Within r2SCAN, KZnP in P63/mmc is found to have a theoretical direct-gap volume deformation potential a_V of -4.02 eV and a bulk modulus (K) of 37.2 GPa.

HfSnO4 in I41/a was studied in r2SCAN, where its theoretical direct-gap volume deformation potential a_V equals -7.14 eV and its bulk modulus (K) equals 198 GPa.